Simulation summary

Within HSE06+D3, CuBe2GaSe4 (space group I-42m) is found to have a net magnetisation per formula unit of 0.00 Bohr magnetons.